Task: estimate the PBEsol+SOC result for full-Heusler Ir₂MnSi.
Answer: total magnetic moment per atom 1.19 μB/atom

Task: estimate the PBE result for orthorhombic FeNdO₃ (remark: in its own antiferromagnetic order; 4f moments left out).
Answer: total magnetic moment per atom 0.00 μB/atom